DFT results

Pd2PtB in Imm2; r2SCAN meta-GGA; V/N: 13.3 Å³/atom
grossular garnet Al2Ca3Si3O12, Al_{Ca} defect; HSE06 hybrid DFT; (+1/0) level relative to the valence band maximum: 6.04 eV; (+1/0) level's depth below the conduction band minimum: 1.03 eV; (0/−1) level relative to the valence band maximum: 6.38 eV; (0/−1) level's depth below the conduction band minimum: 0.69 eV
Li3PS4 in P-43m, No. 215; HSE06 hybrid DFT; formation enthalpy: -1.05 eV atom⁻¹
PuS2O9 in P-1, No. 2; r2SCAN+U; V/N: 14.1 Å³/atom
4Hc-TaSe2 in P63mc, No. 186, Na_{Ta} defect (site 1 of 2), 1-in-12 replacement; r2SCAN meta-GGA (remark: doubtful: it includes the strain energy of another functional's geometry); energy of substitution: 1.86 eV
C10H10Br2HgN6O2 in P-1, No. 2; r2SCAN+rVV10 shifted to the HSE06 gap; n(589 nm) at 35° from the a axis: 1.67; refractive index (589 nm, 30° from c): 1.95; refractive index at 589 nm in a direction 32° from the b axis: 2.10
C4H4Br4O4Pb3 in Pbcn, No. 60; r2SCAN+rVV10; electron band mass: 1.60 m0
TiTa3O6 in P6322; r2SCAN+U (remark: the magnetic order is undecided); magnetic moment per atom: 0.10 μB per atom